Calculated properties

r2SCAN+D4 gives orthorhombic BaS3 (Aea2) a conventional cell volume (Z = 4) of 449.1 Å³. HSE06 gives orthorhombic Ir3Zn (Pmmm) a conventional cell volume of 55.68 Å³ and a number of formula units Z of 1. HSE06+D3(BJ) gives tetragonal Nb8Se3S (I4mm) a conventional cell volume of 405.3 Å³ and a number of formula units Z of 2. PBEsol predicts that Ga2AlN3 (C222) has a conventional cell volume of 265.5 Å³ and a number of atoms in the cell of 24. MACE-MPA-0 (machine-learned potential) predicts that Sc2GeHfO7 (Cm) has a conventional cell volume (22 atoms) of 305.7 Å³. vdW-DF-C09 predicts that Mg6CdZnO8 (P2/m) has a conventional cell volume of 160.5 Å³ and a number of atoms in the cell of 16. PBEsol predicts that rhombohedral NiCuAl5 (R3m) has a conventional cell volume (hexagonal axes, 21 atoms) of 298.3 Å³. PET-MAD-S 1.6 (machine-learned potential) predicts that trigonal In2AlP2As (P3m1) has a conventional cell volume (6 atoms) of 148.6 Å³. PBEsol gives BeCdGe2Sb4 (I-4) a conventional cell volume (Z = 2) of 445.7 Å³. PET-OMAD-S (machine-learned potential) gives trigonal Cd6S3Te2Se (P31m) a conventional cell volume (Z = 1) of 339.0 Å³. MACE-MPA-0 (machine-learned potential) predicts that orthorhombic LuYIn2O6 (Imm2) has a conventional cell volume (Z = 2) of 273.1 Å³ and a volume per atom of 13.66 Å³. SevenNet-l3i5 (machine-learned potential) gives orthorhombic TiNiSi a conventional cell volume of 158.6 Å³, a number of formula units Z of 4 and a volume per atom of 13.22 Å³. r²SCAN predicts that monoclinic Sc2Al3Ge2 (C2/m) has a conventional cell volume of 246.6 Å³, a number of formula units Z of 2 and a volume per atom of 17.61 Å³. r2SCAN+rVV10 gives trigonal TlInHfBr6 (P-31c) a conventional cell volume of 644.4 Å³ and a number of formula units Z of 2. r2SCAN+rVV10 predicts that K2MgHfSe4 (P2/m) has a conventional cell volume (Z = 1) of 204.7 Å³. MACE-MPA-0 (machine-learned potential) predicts that stannite-type Cu2FeSnSe4 has a conventional cell volume of 377.2 Å³ and a number of atoms in the cell of 16.